Simulation summary

Calculations on Al3Cu2Ti in Cmmm, No. 65 with r2SCAN yield an unscreened intraband plasma energy of 5.19 eV, a lowest of the three principal unscreened plasma energies of 3.51 eV, an energy of the lowest plasmon mode of 16.90 eV, an opaque-surface solar absorptance α_sol of 43 %, a visible transmittance T_vis at a film thickness of 10 nm of 23 % and a width of the energy range where the principal components of Re ε differ in sign of 0.00 eV.